Computed values

Q: What does GGA-PBEsol give for orthorhombic Co3Fe2Ni intermetallic (space group Pmm2) (remark: another spin order may be lower)?
A: The total spin moment is 10.43 μB/formula unit.

Q: What does r²SCAN give for tetragonal Zr2TiIr3Bi3 intermetallic (space group I-4m2)?
A: The total spin moment is 0.00 μB/formula unit.

Task: estimate the r²SCAN result for TiCuGe (space group P63/mmc).
Answer: total spin moment 0.00 μB/formula unit

Q: What does GGA-PBE give for orthorhombic tungsten iron phosphide WFeP (space group Pnma)?
A: The total spin moment is 0.00 μB/formula unit.

Q: What does r²SCAN+rVV10 give for orthorhombic zinc platinum oxide Zn2PtO4 (space group Imma)?
A: The total spin moment is 0.00 μB/formula unit.

Q: What does HSE06 give for calcite-type SrCO3?
A: The total spin moment is 0.00 μB/formula unit.

Task: estimate the r²SCAN result for Cs2CdF4 (space group I4/mmm).
Answer: total spin moment 0.00 μB/formula unit

Q: What does GGA-PBE give for hexagonal Zr5Si3B (space group P6_3/mcm)?
A: The total spin moment is 0.00 μB/formula unit.

Task: estimate the r²SCAN result for orthorhombic strontium lutetium nickel oxide SrLu2NiO5 (space group Pnma).
Answer: total spin moment 0.00 μB/formula unit

Q: What does r²SCAN+rVV10 give for cubic magnesium mercury telluride Mg3Hg4Te3 (space group P-43n)?
A: The total spin moment is 0.00 μB/formula unit.

Task: estimate the r²SCAN+rVV10 result for rhombohedral scandium telluride Sc3Te4 (space group R3m).
Answer: total spin moment 0.00 μB/formula unit

Task: estimate the PBE+U result for monoclinic lithium bismuth cobalt oxide Li2BiCoO4 (space group Cm).
Answer: total spin moment 0.02 μB/formula unit

Q: What does r²SCAN+rVV10 give for rhombohedral cobalt scandium chloride CoSc7Cl12 (space group R-3)?
A: The total spin moment is 0.00 μB/formula unit.

Q: What does r²SCAN give for orthorhombic holmium rhodium germanide Ho2Rh3Ge5 (space group Ibam) (remark: 4f moments left out)?
A: The total spin moment is 0.00 μB/formula unit.

Task: estimate the r²SCAN+D4 result for U4V2O13(SeO4)4 (space group P-1).
Answer: total spin moment 0.00 μB/formula unit

Q: What does r²SCAN+rVV10 give for orthorhombic Ba3AgSn3 intermetallic (space group Imm2)?
A: The total spin moment is 0.00 μB/formula unit.

Q: What does r²SCAN+U give for monoclinic MnSO4·H2O (space group C2)?
A: The total spin moment is 0.00 μB/formula unit.

Q: What does r²SCAN give for tetragonal UGeSe (space group I4/mmm) (remark: other calculations of this phase find no net moment)?
A: The total spin moment is 2.04 μB/formula unit.

Task: estimate the r²SCAN result for tetragonal tantalum vanadium oxide TaV2O6 (space group P4_2/mnm).
Answer: total spin moment 3.00 μB/formula unit

Task: estimate the r²SCAN+rVV10 result for orthorhombic gallium aluminum phosphide GaAl2P3 (space group Cmc2_1).
Answer: total spin moment 0.00 μB/formula unit

Q: What does LAK give for cubic CoAuAgIn intermetallic (space group F-43m) (remark: not the ground state)?
A: The total spin moment is 1.86 μB/formula unit.

Q: What does r²SCAN give for LaMgAl (space group Imma)?
A: The total spin moment is 0.00 μB/formula unit.

Q: What does r²SCAN give for orthorhombic lutetium platinum silicide LuPt2Si2 (space group Fmmm)?
A: The total spin moment is 0.00 μB/formula unit.

Task: estimate the GGA-PBE result for trigonal Mn2P2As3Cl3 (space group P31m) (remark: another spin order may be lower).
Answer: total spin moment 8.65 μB/formula unit